At the HSE06 + SOC level, electrons in Sr2Nb2O7 (Cmcm) shows a maximum PF/τ at 600 K with a Seebeck coefficient of at least 100 μV/K in magnitude of 9.3 ×10¹⁰ W/(m K² s). According to HSE06 + SOC, valence-band holes in tetragonal Bi1 Cu1 O1 S1 (P4/nmm, tetragonal) has a peak thermoelectric power factor per relaxation time at 300 K of 25 ×10¹⁰ W/(m K² s), a peak thermoelectric power factor per relaxation time at 600 K of 47 ×10¹⁰ W/(m K² s) and a peak thermoelectric power factor per relaxation time at 900 K of 63 ×10¹⁰ W/(m K² s). According to HSE06 + SOC, valence-band holes in rock-salt PbTe has a peak thermoelectric power factor per relaxation time at 300 K of 65 ×10¹⁰ W/(m K² s), a peak thermoelectric power factor per relaxation time at 600 K of 140 ×10¹⁰ W/(m K² s) and a peak thermoelectric power factor per relaxation time at 900 K of 230 ×10¹⁰ W/(m K² s). According to r2SCAN + SOC, valence-band holes in tetragonal O6 Sr2 W1 Zn1 (I4/m, tetragonal) has a peak thermoelectric power factor per relaxation time at 300 K of 40 ×10¹⁰ W/(m K² s), a peak thermoelectric power factor per relaxation time at 600 K of 74 ×10¹⁰ W/(m K² s) and a peak thermoelectric power factor per relaxation time at 900 K of 87 ×10¹⁰ W/(m K² s). At the r2SCAN + SOC level, n-type carriers in rhombohedral Bi2 O6 Pd1 Zn1 (R3, rhombohedral) (remark: The undoped crystal's own electrons and holes change the coefficient by 10 μV/K or more up to 10¹⁹ per cm³ at 900 K, and the second set's often at heavier doping and lower temperature too. Those values hang on the gap, and on giving electrons and holes the same relaxation time. r2SCAN usually makes a gap too narrow. HSE06 gives these bands a gap of 1.74 eV) shows a peak thermoelectric power factor per relaxation time at 300 K of 10 ×10¹⁰ W/(m K² s), a peak thermoelectric power factor per relaxation time at 600 K of 26 ×10¹⁰ W/(m K² s) and a peak thermoelectric power factor per relaxation time at 900 K of 42 ×10¹⁰ W/(m K² s). According to HSE06 + SOC, valence-band holes in orthorhombic ordered BaSe₀.₂S₀.₈ (Immm, orthorhombic) has a peak thermoelectric power factor per relaxation time at 300 K of 16 ×10¹⁰ W/(m K² s), a peak thermoelectric power factor per relaxation time at 600 K of 32 ×10¹⁰ W/(m K² s) and a peak thermoelectric power factor per relaxation time at 900 K of 46 ×10¹⁰ W/(m K² s). According to HSE06 + SOC, n-type carriers in Ruddlesden-Popper Ba₄Zr₃S₁₀ (I4/mmm, tetragonal) has a peak thermoelectric power factor per relaxation time at 300 K of 6.4 ×10¹⁰ W/(m K² s), a peak thermoelectric power factor per relaxation time at 600 K of 13 ×10¹⁰ W/(m K² s) and a peak thermoelectric power factor per relaxation time at 900 K of 21 ×10¹⁰ W/(m K² s). At the r2SCAN + SOC level, valence-band holes in monoclinic C₁₀H₈AgN₃O₂ (P2/c, monoclinic) (remark: The undoped crystal's own electrons and holes change the coefficient by 10 μV/K or more up to 10¹⁹ per cm³ at 900 K, and the second set's often at heavier doping and lower temperature too. Those values hang on the gap, and on giving electrons and holes the same relaxation time. r2SCAN usually makes a gap too narrow. HSE06 gives these bands a gap of 2.16 eV) shows a peak thermoelectric power factor per relaxation time at 300 K of 14 ×10¹⁰ W/(m K² s), a peak thermoelectric power factor per relaxation time at 600 K of 25 ×10¹⁰ W/(m K² s) and a peak thermoelectric power factor per relaxation time at 900 K of 31 ×10¹⁰ W/(m K² s). According to HSE06 + SOC, n-type carriers in orthorhombic Ca1 Ga2 S2 Se2 (Cccm, orthorhombic) has a maximum PF/τ at 300 K with a Seebeck coefficient of at least 100 μV/K in magnitude of 9.5 ×10¹⁰ W/(m K² s). At the r2SCAN + SOC level, holes in CaSc2O4 (Pnma) shows a peak thermoelectric power factor per relaxation time at 300 K of 9.6 ×10¹⁰ W/(m K² s), a peak thermoelectric power factor per relaxation time at 600 K of 23 ×10¹⁰ W/(m K² s) and a peak thermoelectric power factor per relaxation time at 900 K of 32 ×10¹⁰ W/(m K² s). According to r2SCAN + SOC, valence-band holes in rhombohedral ordered Mg₀.₈Zn₀.₂Se (R3m, rhombohedral) has a peak thermoelectric power factor per relaxation time at 300 K of 2.7 ×10¹⁰ W/(m K² s), a peak thermoelectric power factor per relaxation time at 600 K of 8.5 ×10¹⁰ W/(m K² s) and a peak thermoelectric power factor per relaxation time at 900 K of 20 ×10¹⁰ W/(m K² s). According to HSE06 + SOC, holes in BaNb2O3(PO4)2 (R-3m) has a peak thermoelectric power factor per relaxation time at 300 K of 31 ×10¹⁰ W/(m K² s), a peak thermoelectric power factor per relaxation time at 600 K of 41 ×10¹⁰ W/(m K² s) and a peak thermoelectric power factor per relaxation time at 900 K of 45 ×10¹⁰ W/(m K² s). At the r2SCAN + SOC level, n-type carriers in rhombohedral Au3 Rb3 Sb2 (R3̄m, rhombohedral) shows a peak thermoelectric power factor per relaxation time at 300 K of 10 ×10¹⁰ W/(m K² s), a peak thermoelectric power factor per relaxation time at 600 K of 30 ×10¹⁰ W/(m K² s) and a peak thermoelectric power factor per relaxation time at 900 K of 50 ×10¹⁰ W/(m K² s). According to r2SCAN + SOC, holes in Ba2CaGa2As4 (C2/m) (remark: The undoped crystal's own electrons and holes change the coefficient by 10 μV/K or more up to 10¹⁸ per cm³ at 300 K, up to 10²⁰ at 600 K and up to 10²⁰ at 900 K, and the second set's often at heavier doping and lower temperature too. Those values, of which some even have their sign reversed, hang on the gap, and on giving electrons and holes the same relaxation time. r2SCAN usually makes a gap too narrow. HSE06 gives these bands a gap of 0.52 eV) has a peak thermoelectric power factor per relaxation time at 300 K of 18 ×10¹⁰ W/(m K² s), a peak thermoelectric power factor per relaxation time at 600 K of 36 ×10¹⁰ W/(m K² s) and a peak thermoelectric power factor per relaxation time at 900 K of 45 ×10¹⁰ W/(m K² s). According to r2SCAN + SOC, valence-band holes in skutterudite CoSb₃ (remark: The undoped crystal's own electrons and holes change the coefficient by 10 μV/K or more up to 10¹⁸ per cm³ at 600 K and up to 10¹⁹ at 900 K, and the second set's often at heavier doping and lower temperature too. Those values hang on the gap, and on giving electrons and holes the same relaxation time. HSE06 gives these bands a gap of 0.65 eV) has a maximum PF/τ at 300 K with a Seebeck coefficient of at least 100 μV/K in magnitude of 1.2 ×10¹⁰ W/(m K² s). At the r2SCAN + SOC level, electrons in BeCdSn2P4 (I-4) shows a peak thermoelectric power factor per relaxation time at 300 K of 12 ×10¹⁰ W/(m K² s), a peak thermoelectric power factor per relaxation time at 600 K of 43 ×10¹⁰ W/(m K² s) and a peak thermoelectric power factor per relaxation time at 900 K of 78 ×10¹⁰ W/(m K² s). At the HSE06 + SOC level, valence-band holes in trigonal Sc2 Te3 (P3̄1c, trigonal) shows a peak thermoelectric power factor per relaxation time at 300 K of 3.5 ×10¹⁰ W/(m K² s), a peak thermoelectric power factor per relaxation time at 600 K of 10 ×10¹⁰ W/(m K² s) and a peak thermoelectric power factor per relaxation time at 900 K of 18 ×10¹⁰ W/(m K² s). According to HSE06 + SOC, valence-band holes in chalcopyrite In₀.₅Al₀.₅As (I4̄2d, tetragonal) has a maximum PF/τ at 300 K with a Seebeck coefficient of at least 100 μV/K in magnitude of 6.9 ×10¹⁰ W/(m K² s) and a maximum PF/τ at 600 K with a Seebeck coefficient of at least 100 μV/K in magnitude of 30 ×10¹⁰ W/(m K² s). At the HSE06 + SOC level, valence-band holes in monoclinic Bi2 Ca2 O5 (P2₁/c, monoclinic) shows a peak thermoelectric power factor per relaxation time at 300 K of 10 ×10¹⁰ W/(m K² s), a peak thermoelectric power factor per relaxation time at 600 K of 25 ×10¹⁰ W/(m K² s) and a peak thermoelectric power factor per relaxation time at 900 K of 38 ×10¹⁰ W/(m K² s). At the HSE06 + SOC level, valence-band holes in monoclinic Cu1 Sb1 Se3 Sn1 (P2₁/m, monoclinic) shows a peak thermoelectric power factor per relaxation time at 300 K of 12 ×10¹⁰ W/(m K² s), a peak thermoelectric power factor per relaxation time at 600 K of 33 ×10¹⁰ W/(m K² s) and a peak thermoelectric power factor per relaxation time at 900 K of 59 ×10¹⁰ W/(m K² s). According to HSE06 + SOC, n-type carriers in orthorhombic O4 Sc4 Se3 (Amm2, orthorhombic) has a peak thermoelectric power factor per relaxation time at 600 K of 54 ×10¹⁰ W/(m K² s) and a peak thermoelectric power factor per relaxation time at 900 K of 77 ×10¹⁰ W/(m K² s). According to HSE06 + SOC, valence-band holes in monoclinic Nb₁₂WO₃₃ (remark: The holes are so heavy that they may hop rather than move in bands, which the calculation assumes) has a peak thermoelectric power factor per relaxation time at 300 K of 4.3 ×10¹⁰ W/(m K² s), a peak thermoelectric power factor per relaxation time at 600 K of 8.2 ×10¹⁰ W/(m K² s) and a peak thermoelectric power factor per relaxation time at 900 K of 11 ×10¹⁰ W/(m K² s). At the HSE06 + SOC level, valence-band holes in monoclinic Ag1 As1 O3 (C2/m, monoclinic) shows a peak thermoelectric power factor per relaxation time at 300 K of 14 ×10¹⁰ W/(m K² s), a peak thermoelectric power factor per relaxation time at 600 K of 30 ×10¹⁰ W/(m K² s) and a peak thermoelectric power factor per relaxation time at 900 K of 41 ×10¹⁰ W/(m K² s). According to HSE06 + SOC, n-type carriers in orthorhombic B2 C2 Mg1 (Cmce, orthorhombic) has a peak thermoelectric power factor per relaxation time at 300 K of 24 ×10¹⁰ W/(m K² s), a peak thermoelectric power factor per relaxation time at 600 K of 61 ×10¹⁰ W/(m K² s) and a peak thermoelectric power factor per relaxation time at 900 K of 98 ×10¹⁰ W/(m K² s). According to HSE06 + SOC, electrons in Ba6ZrO8 (Fm-3m) has a peak thermoelectric power factor per relaxation time at 300 K of 11 ×10¹⁰ W/(m K² s), a peak thermoelectric power factor per relaxation time at 600 K of 38 ×10¹⁰ W/(m K² s) and a peak thermoelectric power factor per relaxation time at 900 K of 70 ×10¹⁰ W/(m K² s). At the HSE06 + SOC level, n-type carriers in monoclinic Ca1 O12 Sr3 Ti4 (C2, monoclinic) shows a maximum PF/τ at 300 K with a Seebeck coefficient of at least 100 μV/K in magnitude of 26 ×10¹⁰ W/(m K² s). According to HSE06 + SOC, valence-band holes in hexagonal Ba1 Pt1 (P6₃/mmc, hexagonal) has a peak thermoelectric power factor per relaxation time at 300 K of 6.0 ×10¹⁰ W/(m K² s), a peak thermoelectric power factor per relaxation time at 600 K of 14 ×10¹⁰ W/(m K² s) and a peak thermoelectric power factor per relaxation time at 900 K of 16 ×10¹⁰ W/(m K² s). At the HSE06 + SOC level, n-type carriers in löllingite-type RuAs₂ shows a peak thermoelectric power factor per relaxation time at 300 K of 7.9 ×10¹⁰ W/(m K² s), a peak thermoelectric power factor per relaxation time at 600 K of 22 ×10¹⁰ W/(m K² s) and a peak thermoelectric power factor per relaxation time at 900 K of 51 ×10¹⁰ W/(m K² s). According to r2SCAN + SOC, valence-band holes in monoclinic Ag1 Al1 Se1 Te1 (Cc, monoclinic) has a maximum PF/τ at 300 K with a Seebeck coefficient of at least 100 μV/K in magnitude of 8.7 ×10¹⁰ W/(m K² s). At the r2SCAN + SOC level, n-type carriers in monoclinic Ca1 F8 O2 V2 (C2/m, monoclinic) (remark: The electrons are so heavy that they may hop rather than move in bands, which the calculation assumes) shows a peak thermoelectric power factor per relaxation time at 300 K of 7.2 ×10¹⁰ W/(m K² s), a peak thermoelectric power factor per relaxation time at 600 K of 5.7 ×10¹⁰ W/(m K² s) and a peak thermoelectric power factor per relaxation time at 900 K of 4.2 ×10¹⁰ W/(m K² s). According to HSE06 + SOC, n-type carriers in fluorite-type SrCl₂ has a maximum PF/τ at 300 K with a Seebeck coefficient of at least 100 μV/K in magnitude of 8.4 ×10¹⁰ W/(m K² s). At the HSE06 + SOC level, n-type carriers in monoclinic Au1 Cl4 K1 (P2₁/c, monoclinic) shows a peak thermoelectric power factor per relaxation time at 300 K of 8.6 ×10¹⁰ W/(m K² s) and a peak thermoelectric power factor per relaxation time at 600 K of 15 ×10¹⁰ W/(m K² s).